Simulation summary

formula	method	result
AgZn	DFT (r2SCAN)	volume change on formation from the elements -2.30 %; enthalpy of formation from the elements -5.98 kJ/mol; energy with respect to the most stable combination of other phases -0.40 kJ/mol; Young modulus 63.0 GPa; bulk elastic modulus 108 GPa; G 22 GPa
Cu$_5$Sn$_4$:In (2 In_Sn per 12 Sn sites)	DFT (r2SCAN)	volume change on formation from the elements -6.24 %; enthalpy of formation from the elements -0.0409 eV/atom; energy with respect to the most stable combination of other phases 0.0068 eV/atom